With r²SCAN+rVV10, we obtain for K3Ta2S11 (C2/c) an electron effective mass of 5.90 m_0.
Calculations on LaY2ScO6 (Cm) with r²SCAN+D3(BJ) yield an electron effective mass of 2.05 m_0.
Calculations on Li$_{6}$PO$_{5}$I (F$\bar{4}$3m, No. 216) with LDA yield an electron effective mass of 0.53 m_0.
Calculations on IrLiCs$_{2}$H$_{6}$ (P$\bar{3}$m1, No. 164) with r²SCAN yield an electron effective mass of 0.82 m_0.